Calculated properties

crystal, space group, theory, remark, largest atomic moment [μB], magnetisation [T], size of the spin polarisation at Fermi level [%], lead of parallel spins over the best other order [meV per magnetic atom]
MnPdBe, P4/mmm, r²SCAN, -, 3.95, 0.00, 0.00, -144
NdCrBeB3, Cmmm, r²SCAN, 4f moments left out, 2.26, 0.00, 0.00, -254